{"compound": "amorphous Hf0.9La0.1O1.95 on a Si substrate", "method": "r2SCAN with hybrid band edges", "remark": "a learned potential made the glass; this method failed its lab check", "electron barrier [eV]": 1.667, "hole barrier [eV]": 3.292}
{"compound": "ZnAl2O4(001) (spinel structure)/Co(0001) interface", "method": "r2SCAN+rVV10 with HSE06 band edges", "electron barrier [eV]": 2.56}